First-principles data

AlSiP in No. 156 | rSCAN | conventional cell volume: 122.8 Å³ | number of atoms in the cell: 6
ω-Ti | spline MEAM (force field) | unit cell volume (3 atoms): 51.72 Å³
TiAuIn in No. 216 | DFT (PBEsol) | unit-cell volume: 243.4 Å³ | number of formula units Z: 4
CsCd2As2H in I4mm | r2SCAN meta-GGA | unit cell volume (12 atoms): 314.6 Å³
Sr4Au4BiSb3 in No. 215 | HSE06 hybrid DFT | volume of the conventional unit cell: 348.4 Å³ | number of atoms in the cell: 12
Co47BeSi23B in No. 6 | r2SCAN meta-GGA | unit cell volume (72 atoms): 745.2 Å³
UFe3B2 in No. 191 | r2SCAN meta-GGA | unit cell volume (6 atoms): 62.50 Å³ | volume per atom: 10.42 Å³
GdPdGa in No. 189 | r2SCAN meta-GGA | unit cell volume (9 atoms): 179.6 Å³
rock-salt GaP | PET-MAD-S 1.6 (machine-learned potential) | cell volume V (Z = 4): 133.5 Å³ | volume per atom: 16.69 Å³
Sb2S3 in No. 166 | rev-vdW-DF2 | cell volume V (hexagonal axes, 15 atoms): 366.3 Å³
TaMo2S5Se in No. 156 | HSE06+D3(BJ) | volume of the unit cell (Z = 1): 156.2 Å³ | volume per atom: 17.36 Å³
Au2IBr in No. 146 | rev-vdW-DF2 | conventional cell volume (hexagonal axes, 36 atoms): 1166 Å³ | volume per atom: 32.40 Å³